tetragonal caesium perrhenate in #141 by r2SCAN + spin-orbit coupling → hole-band spin splitting 0.00 meV, spin-splitting parameter α of the valence band 0.00 eV Å, conduction-electron spin splitting 0.00 meV, k-linear conduction-band spin-splitting coefficient 0.00 eV Å
Bi2CoAlO6 in #146 by r2SCAN + spin-orbit coupling → hole-band spin splitting 21 meV, conduction-electron spin splitting 3 meV, k-linear conduction-band spin-splitting coefficient 0.16 eV Å
Ag2Sn3Se4 in #12 by r2SCAN + spin-orbit coupling → hole-band spin splitting 0.00 meV, spin-splitting parameter α of the valence band 0.00 eV Å, conduction-electron spin splitting 0.00 meV, k-linear conduction-band spin-splitting coefficient 0.00 eV Å
RaPb2P2 in R-3m by r2SCAN + spin-orbit coupling → hole-band spin splitting 0.00 meV, spin-splitting parameter α of the valence band 0.00 eV Å, conduction-electron spin splitting 0.00 meV, k-linear conduction-band spin-splitting coefficient 0.00 eV Å